We ran r²SCAN on CrFeP2Sr in I-4m2 and found that its minimum Cr–P interatomic distance is 2.36 Å, its minimum Fe–P interatomic distance is 2.36 Å and its minimum Sr–P interatomic distance is 3.26 Å.
When Br2Cl4OsTl2 in C2/m is calculated with r²SCAN+rVV10, the minimum Os–Cl interatomic distance is 2.30 Å, the minimum Os–Br interatomic distance is 2.50 Å and the minimum Tl–Cl interatomic distance is 3.34 Å.
We ran r²SCAN on Ga3RhScSn2Y2 in Amm2 and found that its minimum Sc–Rh interatomic distance is 2.63 Å, its minimum Rh–Ga interatomic distance is 2.65 Å, its minimum Ga–Sn interatomic distance is 2.85 Å and its minimum Y–Rh interatomic distance is 2.86 Å.
We ran r²SCAN+rVV10 on Ag2Cl9PuRb3 in C2/m and found that its minimum Ag–Cl interatomic distance is 2.56 Å, its minimum Pu–Cl interatomic distance is 2.61 Å and its minimum Rb–Cl interatomic distance is 3.31 Å.
When Li2PdO3 in C2/m is calculated with r²SCAN, the minimum Pd–O interatomic distance is 2.01 Å and the minimum Li–O interatomic distance is 2.06 Å.
We ran r²SCAN on BeF4KLi in P63 and found that its minimum Be–F interatomic distance is 1.55 Å, its minimum Li–F interatomic distance is 1.82 Å and its minimum K–F interatomic distance is 2.78 Å.
When NiRhGaAl in Pmmm is calculated with r²SCAN, the minimum Ni–Ga interatomic distance is 2.55 Å and the minimum Rh–Al interatomic distance is 2.55 Å.
When C10H10AuN2O2S8 in P21/c is calculated with r²SCAN+rVV10, the minimum H–O interatomic distance is 0.97 Å, the minimum H–C interatomic distance is 1.09 Å, the minimum N–C interatomic distance is 1.36 Å, the shortest C–C distance is 1.38 Å, the minimum C–S interatomic distance is 1.65 Å and the minimum Au–S interatomic distance is 2.33 Å.